{"formula": "orthorhombic Mg₆Sn₅Bi", "sg": "Immm, orthorhombic", "xc": "r²SCAN", "field gradient Vzz (Bi) [×10²¹ V/m²]": -30.9, "field gradient's asymmetry (Bi)": 0.76, "quadrupole coupling size (Bi) [MHz]": 315, "highest NQR line (Bi) [MHz]": 50.0}
{"formula": "cubic Na₂Sn₂S₃", "sg": "I2₁3, cubic", "case": "(110) slab", "xc": "r²SCAN+rVV10", "surface energy [J/m2]": 0.44}